Calculated properties

We ran r2SCAN on CaC<sub>2</sub> [I4/mmm] and found that its Fröhlich α (electrons) is 1.94, its electron polaron stabilization energy is 97 meV, its polaron mass for electrons is 0.68 m₀, its Frohlich coupling strength for holes is 4.82, its hole polaron binding energy is 252 meV and its effective LO phonon energy ħω_LO is 49 meV. We ran r2SCAN on Mg2TiSnO6 [R3] and found that its Fröhlich α (electrons) is 3.04, its electron polaron stabilization energy is 266 meV and its effective LO phonon energy ħω_LO is 84 meV. When y-Y<sub>2</sub>Si<sub>2</sub>O<sub>7</sub> is calculated with r2SCAN, the Fröhlich α (electrons) is 3.18, the electron polaron stabilization energy is 196 meV, the polaron mass for electrons is 1.3 m₀, the Frohlich coupling strength for holes is 6.33 and the effective LO phonon energy ħω_LO is 59 meV. When MgCu<sub>2</sub>SiSe<sub>4</sub> [I-42m] is calculated with r2SCAN, the Fröhlich α (electrons) is 0.247, the electron polaron stabilization energy is 9.1 meV, the polaron mass for electrons is 0.17 m₀, the Frohlich coupling strength for holes is 0.527, the hole polaron binding energy is 19 meV and the polaron effective mass m<sub>p</sub>* (holes) is 0.87 m₀. When CdCu<sub>2</sub>O<sub>4</sub> [I4<sub>1</sub>/a] is calculated with r2SCAN, the Fröhlich α (electrons) is 0.811, the electron polaron stabilization energy is 30 meV, the polaron mass for electrons is 2.0 m₀, the Frohlich coupling strength for holes is 1.16, the hole polaron binding energy is 43 meV and the polaron effective mass m<sub>p</sub>* (holes) is 3.8 m₀. We ran r2SCAN on ZnCu<sub>2</sub>SiTeSe<sub>3</sub> [Cm] and found that its Fröhlich α (electrons) is 0.174, its electron polaron stabilization energy is 4.9 meV, its polaron mass for electrons is 0.12 m₀, its Frohlich coupling strength for holes is 0.352, its hole polaron binding energy is 10 meV and its effective LO phonon energy ħω_LO is 28 meV. We ran r2SCAN on MgNa<sub>2</sub>Cl<sub>4</sub> [Pbam] and found that its Fröhlich α (electrons) is 3.23, its electron polaron stabilization energy is 109 meV, its polaron mass for electrons is 0.79 m₀, its Frohlich coupling strength for holes is 10.0 and its effective LO phonon energy ħω_LO is 32 meV. We ran r²SCAN+rVV10 and r²SCAN on AlCdSbSe [R3m] and found that its Fröhlich α (electrons) is 0.250, its electron polaron stabilization energy is 6.6 meV, its polaron mass for electrons is 0.13 m₀, its Frohlich coupling strength for holes is 0.460, its hole polaron binding energy is 12 meV and its polaron effective mass m<sub>p</sub>* (holes) is 0.47 m₀. When jeremejevite Al<sub>6</sub>B<sub>5</sub>O<sub>15</sub>F<sub>3</sub> is calculated with r2SCAN, the Fröhlich α (electrons) is 1.94, the electron polaron stabilization energy is 211 meV, the polaron mass for electrons is 0.90 m₀ and the effective LO phonon energy ħω_LO is 106 meV. We ran r²SCAN+rVV10 and r²SCAN on PbAl(OH)2F3 [P-1] and found that its Fröhlich α (electrons) is 4.68, its electron polaron stabilization energy is 230 meV, its polaron mass for electrons is 3.4 m₀, its Frohlich coupling strength for holes is 9.97 and its effective LO phonon energy ħω_LO is 46 meV. We ran r²SCAN+rVV10 and r²SCAN on LiNH<sub>11</sub>B<sub>3</sub> [Cc] and found that its Fröhlich α (electrons) is 3.33, its electron polaron stabilization energy is 122 meV, its polaron mass for electrons is 2.1 m₀ and its effective LO phonon energy ħω_LO is 35 meV. When CsBe2(BO3)F2 [R32] is calculated with r2SCAN, the Fröhlich α (electrons) is 3.30, the electron polaron stabilization energy is 173 meV, the polaron mass for electrons is 1.0 m₀, the Frohlich coupling strength for holes is 9.55 and the effective LO phonon energy ħω_LO is 50 meV.